Computed values

Task: estimate the r2SCAN result for ZnGa2SiP4 (I-42m).
Answer: net magnetic moment 0.00 μB/formula unit

Q: What does HSE06 give for FeCoPt6 (Fm-3m) (remark: another spin order may be lower)?
A: The total magnetic moment per formula unit is 8.74 μB.